First-principles data

GeNb2O6 (space group Cc, monoclinic) | DFT (r2SCAN) | piezoelectric stress coefficient e33 maximized over crystal orientation 1.40 C/m2 | piezoelectric coefficient d33 maximized over crystal orientation 6.5 pC/N | maximum shear piezoelectric coefficient d 12.0 pC/N | hydrostatic charge coefficient dh (absolute value) 6.8 pC/N | maximum g33 over all directions 17.7 mV m/N | maximum thickness-mode electromechanical coupling coefficient k_t² 2.5 %
SnBrCl (space group Pnma, orthorhombic), n-type conduction | HSE06 + spin-orbit coupling | S (600 K, doping 1e+18 cm⁻³) -627 uV/K | S (600 K, doping 1e+19 cm⁻³) -429 uV/K | S (600 K, doping 1e+20 cm⁻³) -233 uV/K | S (600 K, doping 1e+21 cm⁻³) -65 uV/K
Cd7HgSe7Te (space group P3m1) | PET-OMat-S (machine-learned potential) | enthalpy of formation -0.54 eV per atom
Au2La(10-12) slab (space group P6/mmm, hexagonal) | DFT (r2SCAN) | γ_surf 0.92 J/m²
Mg4Sr (space group I4/m, tetragonal) | DFT (r2SCAN) | interband ε2 at 0.5 eV 50 | interband ε2 at 0.75 eV 62 | interband ε2 at 1 eV 66 | interband ε2 at 1.25 eV 45 | interband ε2 at 1.5 eV 32 | interband ε2 at 2 eV 11
ScAlCl6 (space group C2), on the lattice of YAlCl6 | optB88-vdW | lowest zone-centre optic mode frequency (negative when imaginary) 83.06 cm-1
GaP (space group P63mc, hexagonal), bands: hse06, direction: fastest, kelvin: 300, field: 100, length: 50 | ensemble Monte Carlo (on r²SCAN's valleys corrected by HSE06) (remark: with couplings borrowed from higher states) | peak electron drift velocity 1.07 10⁷ cm/s | field strength at which the electron drift velocity rises to 90% of its maximum 59 kV/cm | drop in electron drift velocity from its peak to its value at twice the peak field 11 % | electron drift velocity under an applied field of 100 kV/cm 1.06 10⁷ cm/s | electron ⟨E⟩ at 100 kV/cm 0.157 eV | transient electron drift velocity averaged over the initial 50 nm at 100 kV/cm 1.16 10⁷ cm/s
GaHgAgBr4 (space group I-4, tetragonal) | r²SCAN+rVV10 | E_above_hull 38 meV per atom | E_coh per atom 2.49 eV per atom | ρ 5.69 g/cm³ | spin-orbit-corrected formation energy per atom -0.635 eV per atom